First-principles data

crystal & symmetry & system & theory & remark & result & measured \\
\hline
InIr$_2$Mg$_2$Sc$_5$ & P4/mbm, #127 & - & DFT-r2SCAN & - & scandium 3d density of states at the Fermi energy per eV per scandium atom 0.96; iridium 5d density of states at the Fermi energy per eV per iridium atom 0.18; indium 5s density of states at the Fermi energy per eV per indium atom 0.018; indium 5p density of states at the Fermi energy per eV per indium atom 0.54 & - \\
ZnYGe & P6$_3$/mmc, #194 & (11$\bar{2}$8) facet & DFT-r2SCAN & - & vacuum work function 3.87 eV & - \\
SrCaSn(100) grown on InSb(111)A & - & - & r²SCAN+rVV10 with HSE06 band edges & - & conduction band discontinuity ΔE$_c$ (positive if higher in SrCaSn) 0.45 eV & - \\
Ca$_3$SiO$_4$Cl$_2$ & P2$_1$/c, #14 & - & DFT-r2SCAN & - & E$_{hull}$ 9 meV per atom; E$_{coh}$ per atom 5.64 eV per atom; density 2.86 g/cm3 & - \\
TaCuF$_6$ & C2/m, #12 & - & r²SCAN+rVV10 shifted to the HSE06 gap & - & refractive index along the b axis at 589 nm 1.61; n at 589 nm along the indicatrix axis 46° from the crystallographic c axis 1.73; refractive index at 589 nm in a direction 41° from the a axis 1.84 & - \\
Th(C$_2$O$_4$)$_2$·2H$_2$O & C2/c, #15 & - & r²SCAN+rVV10 shifted to the HSE06 gap & - & refractive index in the long-wavelength limit 1.66; high-frequency dielectric constant 2.76; refractive index at 589 nm 1.68; long-wavelength Δn 0.166; birefringence value (Δn) at λ = 589 nm 0.178; ν$_d$ 47 & - \\
dicesium disulfide (Cs$_2$S$_2$) & Immm, #71 & - & r²SCAN+rVV10 & - & magnitude of the S quadrupole coupling constant 46.1 MHz; highest-frequency S NQR line 23.0 MHz & - \\
InScLi$_2$O$_4$ & P2/m, #10 & - & DFT-r2SCAN & - & calculated VBM–CBM gap 4.08 eV & - \\
TiMo4S8Se2 & Cm & sheet, 1 layer & DFT (LDA) & doubtful & surface IP 5.84 eV & - \\
CsRb3In2Br6 & C2/m & - & r²SCAN+rVV10 & - & cesium 5p occupation number per atom 6.0; band center ε_5p − E$_{VBM}$ of occupied Cs states -7.32 eV; rubidium 4p occupation number per atom 6.0; band center ε_4p − E$_{VBM}$ of occupied Rb states -9.94 eV; indium 5s occupation number per atom 1.9; band center ε_5s − E$_{VBM}$ of occupied In states -2.14 eV & - \\
4H-silicon carbide & P6$_3$mc, #186 & B substitutional on C paired with a native C interstitial (B$_{C}$–C$_{i}$) & DFT-r2SCAN & B_C–C_i(+3) has rearranged away from the named sites & pair binding energy (positive if bound) for B$_{C}^{+}$ + C$_{i}^{2+}$ → (B$_{C}$–C$_{i}$)$^{3+}$ 4.67 eV & - \\
VTi$_3$HfN$_5$ & Cm, #8 & neutral Ti vacancy defect (Va$_{Ti}$) (site 3 of 3), 30 atoms/cell & DFT-HSE06 & doubtful: the cells may be in different spin or electronic states, so their differences needn't come from the stated change & DOS within ~0.4 eV of E$_F$ 0.134 states/eV per atom; M$_{tot}$ per cell 3.119 μB & - \\
TiCo6Al5 & Cmmm & - & DFT-r2SCAN & - & titanium 3d occupation number per atom 2.9; normalized first moment of the occupied Ti 3d projected density of states about E$_F$ -2.65 eV; cobalt 3d occupation number per atom 8.0; normalized first moment of the occupied Co 3d projected density of states about E$_F$ -2.08 eV; aluminum 3p occupation number per atom 2.4; normalized first moment of the occupied Al 3p projected density of states about E$_F$ -4.17 eV & - \\
InZnSbTe & R3m, #160 & - & r²SCAN+rVV10 & - & r2SCAN-BTE phonon thermal conductivity at 300 K, maximised over all directions 7.76 W/m-K & - \\
Zr$_3$HfO$_8$ & P1, #1 & - & DFT-r2SCAN & - & max. thickness-shear k² 2.4 %; maximum effective transverse piezoelectric coefficient e$_{31}$,f 1.58 C/m²; energy harvesting figure of merit in the optimum orientation 10.7 GPa & - \\
SrAuP & I-4m2 & - & HISS & without LO-TO splitting & highest phonon wavenumber at q = 0 (without LO–TO splitting) 346 cm⁻¹ & - \\
Nb(110) grown on WS$_2$(0001) & - & - & r²SCAN+rVV10 & this method failed a lab check: work of separation & interfacial work of separation 1.43 J/m^2 & - \\
3R-copper indium oxide & - & - & DFT-HSE06 & - & ΔH$_f$ -1.22 eV per atom & - \\
Co$_8$MnMg$_3$ & R3m, #160 & - & r²SCAN + SOC & - & μ₀M_spin 1.29 T & - \\
PtPdBiO$_6$ & P$\bar{3}$1c, #163 & - & DFT-r2SCAN & - & platinum 5d occupation number per atom 7.5; normalized first moment of the occupied Pt 5d projected density of states about E$_F$ -4.18 eV; oxygen 2p occupation number per atom 4.9; normalized first moment of the occupied O 2p projected density of states about E$_F$ -3.67 eV & - \\
CuPd$_5$Fe$_4$ & P4/mmm, #123 & - & DFT-r2SCAN & - & average volume per atom 13.6 Å3/atom & - \\
Nb$_3$AsS$_3$ & P6$_3$/m, #176 & - & DFT-r2SCAN & - & N(E$_F$) 0.32 per eV per atom & - \\
Zr$_4$InN$_3$ & P6$_3$/mmc, #194 & - & DFT-r2SCAN & - & real part of the relative permittivity at 633 nm -4.3; dielectric loss factor ε″ at 633 nm wavelength 25 & - \\
BaAg2SnSb2 & P-3m1 & - & r²SCAN+rVV10 & - & main component V$_{zz}$ of the EFG tensor at Ba 1.50 ×10²¹ V/m²; η$_Q$(Ba) 0.00; magnitude of the Ba quadrupole coupling constant 8.54 MHz; highest-frequency Ba NQR line 4.27 MHz; main component V$_{zz}$ of the EFG tensor at Ag 8.14 ×10²¹ V/m²; η$_Q$(Ag) 0.00 & - \\
Nb3B2 & P4/mbm & Cd substituting for Nb (12-fold site), 1 in 18 & r²SCAN+rVV10 & - & substitution energy E$_{sub}$ 2.05 eV & - \\
wurtzite cadmium(II) sulfide & - & -2% [0001] uniaxial strain & DFT-HSE06 & - & calculated lowest direct bandgap 2.243 eV & unstrained CdS (hexagonal, P63mc): band gap = 2.42 eV \\
1L-MoTe$_2$ supported on Rh(100) & - & - & r²SCAN+rVV10 & - & unrelaxed work of adhesion 1.858 J/m^2; height of the monolayer above the substrate surface 2.349 Å; contact work function 5.200 eV; shift of the vacuum level caused by the 2D overlayer -0.799 eV & - \\
Sr3Ru on amorphous HfO2 & - & - & DFT-r2SCAN & a learned potential made the glass; this method failed a lab check: effective work function on HfO₂ & eWF 3.21 eV & - \\
Ag$_2$SrGeS$_4$ & I$\bar{4}$2m, #121 & - & DFT-HSE06 & - & calculated min. direct gap 1.92 eV & - \\
AlAgP$_2$S$_6$ & C2, #5 & - & r²SCAN+rVV10 & - & E$_{hull}$ 0.0 meV per atom; E$_{coh}$ per atom 3.78 eV per atom; density 3.18 g/cm3 & - \\
SrSbAs & Pm, #6 & - & r²SCAN+rVV10 & - & arsenic 4p occupation number per atom 3.9; normalized first moment of the occupied As 4p projected density of states about E$_F$ -3.04 eV & - \\
HoSb & Fm-3m & - & r²SCAN+rVV10 & - & ΔH$_f$ -1.37 eV per atom & - \\